Computed values

We ran PET-OMAD-S+D3(BJ) (machine-learned potential) on AgCuGa₂Se₄ [I4̄, #82] (under an applied pressure of 4 GPa) and found that its volume is 21.0 Å³ per atom.
When Ag₂In₃ [P3̄m1, #164] is calculated with r²SCAN, the spin polarisation of the current, negative for the minority spin is 0.00 %, the lowest plasma frequency of any direction is 7.27 eV, the highest plasma frequency of any direction is 7.48 eV, the resistivity times mean free path is 11.5 10⁻¹⁶ Ω m², the resistivity times mean free path, along the best axis is 11.0 10⁻¹⁶ Ω m² and the resistivity times mean free path, along the worst axis is 11.7 10⁻¹⁶ Ω m².
When La₂SiO₄Se [Pbcm, #57] is calculated with r2SCAN+U ΔSCF, scaled to measurement, the estimated energy of Ce³⁺'s lowest 4f-5d absorption is 3.55 eV.
We ran r²SCAN on BaRh6B4 [P6/mmm] and found that its field gradient Vzz (Ba) is 19.6 ×10²¹ V/m², its field gradient's asymmetry (Ba) is 0.00, its quadrupole coupling size (Ba) is 112 MHz, its highest NQR line (Ba) is 56.0 MHz, its field gradient Vzz (Rh) is 4.04 ×10²¹ V/m² and its field gradient's asymmetry (Rh) is 0.70.
When the NbPd₂(0 1 0) surface [Immm, #71] (11.7 Å thick layer) is calculated with DFT-LDA, the work function is 4.73 eV.
When 2H-LiNbSe₂ is calculated with r2SCAN shifted to the HSE06 gap, the calculated onset above band gap is 0.65 eV, the onset of direct absorption at 10 per μm is 1.69 eV, the direct absorption at 589 nm is 23 per μm and the efficiency of an ideal solar cell 0.5 μm thick by direct absorption is 15.3 %.
We ran r2SCAN+rVV10 with HSE06 band edges on an interstitial H atom (Hᵢ) in cubic caesium potassium antimonide (remark: further charges may be stable) and found that its transition level above valence band (+1/-1) is 1.24 eV and its transition level below conduction band (+1/-1) is 0.53 eV.
When Ni3Ir2Zn2 [C2/m] is calculated with r²SCAN, the nearest neighbours (Zn–Zn) is 2.54 Å, the nearest neighbours (Ni–Ir) is 2.55 Å and the nearest neighbours (Ni–Zn) is 2.57 Å.